AlTi<sub>2</sub>Mg<sub>3</sub>B<sub>12</sub> in P6mm; r2SCAN; unit cell volume (18 atoms) 162.0 Å³
Ni<sub>4</sub>VSi<sub>5</sub> in P3m1; HSE06; unit cell volume 129.1 Å³; number of atoms in the cell 10
In3Ga2Bi5 in R3m; PBEsol; unit cell volume (hexagonal axes) 1063 Å³; number of formula units Z 3
SnSi4C5 in P3m1; GFN1-xTB (tight binding); unit cell volume (10 atoms) 116.6 Å³
SnCu<sub>2</sub>Rh in C2/m; r2SCAN; unit cell volume (8 atoms) 114.0 Å³
RbAcTe2 in P63/mmc; optB86b-vdW; unit cell volume (Z = 2) 341.5 Å³
wurtzite GaP in P63mc; PBEsol+D3(BJ); unit cell volume 79.90 Å³; number of atoms in the cell 4
Pd<sub>2</sub>EuSi<sub>2</sub> in I4/mmm; PBEsol; unit cell volume 172.5 Å³; number of atoms in the cell 10